First-principles data

When a neutral Mg vacancy in Mg2P2Se6 (R-3) (Mg-rich) is calculated with r²SCAN+rVV10, the unrelaxed formation energy is 5.14 eV and the change of net moment is 2 μB.

When a neutral S monovacancy (V_S) in CuB2S4O16 (P-1) (Wyckoff 2i, x = 0.09, y = 0.42, z = 0.75, sulfur-rich growth) is calculated with r²SCAN, the unrelaxed formation energy is 13.32 eV and the change of net moment is -2 μB.

We ran r²SCAN+rVV10 on a neutral Sb monovacancy (V_Sb) in ordered InSb0.5As0.5 (P-4m2) (Sb-rich conditions) and found that its unrelaxed formation energy is 3.14 eV.

When a neutral In monovacancy (V_In) in ordered In0.125Ga0.875Sb (F-43m) (In-rich conditions) is calculated with r²SCAN+rVV10, the unrelaxed formation energy is 2.93 eV.

We ran r²SCAN+rVV10 on a neutral Zn monovacancy (V_Zn) in intermetallic Ca2MgZnBi4 (I-4m2) (Zn-rich conditions) and found that its unrelaxed formation energy is 0.95 eV.

We ran r²SCAN on a neutral Tc monovacancy (v_Tc) in CsCl-type VTc (Tc-rich conditions) and found that its unrelaxed formation energy is 3.49 eV and its change of net moment is 0.0 μB.

When a neutral Fe monovacancy (V_Fe) in tetragonal Fe2B (I4/mcm) (Fe-rich conditions) is calculated with r²SCAN, the unrelaxed formation energy is 2.40 eV and the change of net moment is -2.3 μB.

When a neutral O vacancy in Zn4P6ON12 (I-43m) (O-rich) is calculated with r²SCAN, the unrelaxed formation energy is 4.86 eV and the change of net moment is 0.0 μB.

When a neutral As monovacancy (V_As) in ordered GaAs0.75P0.25 (P-43m) (As-rich conditions) is calculated with r²SCAN, the unrelaxed formation energy is 4.28 eV.

We ran r²SCAN on a neutral Ni vacancy in Y3Ni6Al2 (Im-3m) (Ni-rich) and found that its unrelaxed formation energy is 1.89 eV and its change of net moment is 0.0 μB.

When a neutral Al vacancy in InAl3As4 (P-43m) (Al-rich) is calculated with r²SCAN, the unrelaxed formation energy is 4.87 eV.

When a neutral Hf vacancy in HfGeTe (P4/nmm) (Hf-rich) is calculated with r²SCAN, the unrelaxed formation energy is 3.92 eV.

When a neutral Co monovacancy (V_Co) in τ-boride Zr2Co21B6 (Wyckoff site 32f, x = 0.39, y = 0.39, z = 0.39, Co-rich chemical potential) is calculated with r²SCAN, the unrelaxed formation energy is 1.59 eV and the change of net moment is -1.2 μB.

When a neutral Ni monovacancy (V_Ni) in nickel antimonide Ni3Sb (Pmmn) (2a site (0.25, 0.25, 0.18), Ni-rich conditions) is calculated with r²SCAN, the unrelaxed formation energy is 0.22 eV and the change of net moment is 0.0 μB.